BaPt4Si4 (I4/m), (100) surface, ending in half a plane of Ba over 2 Si by DFT (r2SCAN) => azimuthally averaged tensile surface stress 1.4 N/m